Computed values

ScTiW (space group Imma, no. 74) | PET-OMat-S (machine-learned potential) | conventional cell volume (Z = 4): 230.8 Å³
As2Mg (space group I4_122, no. 98) | DFT (PBEsol) | volume of the unit cell (12 atoms): 284.3 Å³
HfMg4O12Ti2Zr (space group R3, no. 146) | r2SCAN meta-GGA | unit-cell volume (hexagonal axes, 60 atoms): 645.5 Å³
NaCl-type lanthanum mononitride | HSE06 hybrid DFT | unit cell volume: 147.7 Å³ | number of formula units Z: 4
Co2Fe5Ni5 (space group C2/m, no. 12) | PET-OMat-S (machine-learned potential) | cell volume: 268.4 Å³ | number of atoms in the cell: 24
HgTe4Zn3 (space group P-43m, no. 215) | r2SCAN+rVV10 | unit cell volume: 237.4 Å³ | number of atoms in the cell: 8
Cd4Cu2Ga3LiS10 (space group C2, no. 5) | r2SCAN meta-GGA | cell volume V (40 atoms): 857.6 Å³
BaHfN2 (space group P4/nmm, no. 129) | DFT (PBEsol) | unit-cell volume (8 atoms): 140.1 Å³ | volume per atom: 17.51 Å³
Pt2SrZn3 (space group P6/mmm, no. 191) | mBEEF | unit cell volume: 108.8 Å³ | number of formula units Z: 1
orthorhombic barium dibromide (space group Pnma, no. 62) | rev-vdW-DF2 | conventional cell volume (12 atoms): 402.7 Å³ | volume per atom: 33.56 Å³
Sc2Al2GaN5 (space group R-3m) | AM05 | cell volume V (hexagonal axes): 290.4 Å³ | number of formula units Z: 3
Lu4P4Pd3Pt (space group Fmm2, no. 42) | DFT (PBEsol) | conventional cell volume (48 atoms): 844.3 Å³ | volume per atom: 17.59 Å³